Cd1 K2 Mg1 Sb2 in P-4m2 by WC → unit cell volume 185.6 Å³, number of formula units Z 1, volume per atom 30.94 Å³
C2 Cu1 S1 Sc4 in P-6m2 by PBEsol → unit cell volume (8 atoms) 121.3 Å³
Bi1 Te2 Tl1 in R-3m by PBE → unit cell volume (hexagonal axes) 435.6 Å³, number of formula units Z 3, volume per atom 36.30 Å³
Al1 W2 in P6_3/mmc by r2SCAN → unit cell volume (Z = 2) 92.05 Å³, volume per atom 15.34 Å³
Cd1 La1 Mg1 Zn2 in I-4m2 by TM → unit cell volume 217.2 Å³, number of atoms in the cell 10
NiAs-type BeTe by r2SCAN → unit cell volume 77.64 Å³, number of atoms in the cell 4
Au1 Mn1 Ni1 in I4mm by PET-OMat-S (machine-learned potential) (remark: not the ground state) → unit cell volume (Z = 2) 84.76 Å³
AlB2-type YB2 by PBE0 → unit cell volume 36.03 Å³, number of atoms in the cell 3
Eu1 O4 Sb1 in P2/c by r2SCAN → unit cell volume (12 atoms) 158.2 Å³, volume per atom 13.18 Å³
Cu2InGaTe4 in I-42m by OFR2 → unit cell volume 448.3 Å³, number of formula units Z 2
Be1 Li1 Sb1 in F-43m by LDA → unit cell volume 207.1 Å³, number of formula units Z 4
Al1 B1 N1 P1 in P-6m2 by PBE+D3(BJ) → unit cell volume 56.18 Å³, number of atoms in the cell 4, volume per atom 14.04 Å³
As1 In6 in R-3m by BLYP → unit cell volume (hexagonal axes, 42 atoms) 1649 Å³, volume per atom 39.27 Å³
Mo2 Nb6 Ta1 in C2/m by PBEsol → unit cell volume 305.5 Å³, number of atoms in the cell 18
Co2Ni2PdAs in Cmcm by r2SCAN → unit cell volume 295.0 Å³, number of formula units Z 4, volume per atom 12.29 Å³
Nb1 O6 Sr2 Ti1 in I4/m by MACE-MPA-0 (machine-learned potential) → unit cell volume (Z = 2) 258.2 Å³
N3 Ta2 W1 in P-6 by PBE → unit cell volume (6 atoms) 68.27 Å³, volume per atom 11.38 Å³
As4 Hf3 Y4 Zr1 in C2/m by r2SCAN → unit cell volume 526.5 Å³, number of formula units Z 2
Hf2 Lu1 O6 Rb1 in P2_1/m by r2SCAN+rVV10 → unit cell volume 262.4 Å³, number of formula units Z 2
Cl4 O2 Rb1 Re1 in P1 by r2SCAN+rVV10 → unit cell volume (8 atoms) 186.8 Å³, volume per atom 23.35 Å³
B1 Hf4 N2 in R-3m by r2SCAN → unit cell volume (hexagonal axes) 293.2 Å³, number of formula units Z 3, volume per atom 13.96 Å³
Ba1 Cu2 Ni1 in R3m by OFR2 → unit cell volume (hexagonal axes) 240.0 Å³, number of atoms in the cell 12, volume per atom 20.00 Å³
B3 Ca3 O9 Sc1 in R-3 by r2SCAN → unit cell volume (hexagonal axes, Z = 6) 1113 Å³
La4 S1 Sc4 Se1 in C2/m by HSE06 → unit cell volume 566.9 Å³, number of atoms in the cell 20, volume per atom 28.35 Å³
C1 Si3 in P-4m2 by PBEsol → unit cell volume 117.1 Å³, number of atoms in the cell 8
Al1 Ba2 Mg3 in R-3m by HSEsol → unit cell volume (hexagonal axes) 554.8 Å³, number of formula units Z 3
Al4NPAs2 in P-4m2 by r2SCAN → unit cell volume 147.1 Å³, number of atoms in the cell 8, volume per atom 18.39 Å³
Al8 Mn4 Sr1 in I4/mmm by r2SCAN → unit cell volume 429.8 Å³, number of formula units Z 2
C2 Hf1 Ta1 in R-3m by r2SCAN → unit cell volume (hexagonal axes) 140.6 Å³, number of formula units Z 3
Cu1 F4 Mn1 in P-1 by r2SCAN+U → unit cell volume 206.5 Å³, number of atoms in the cell 18
Cu1 Ni1 Sb1 in P4/nmm by r2SCAN → unit cell volume (Z = 2) 92.12 Å³
La3ScO6 in R3 by AM05 → unit cell volume (hexagonal axes, Z = 3) 466.1 Å³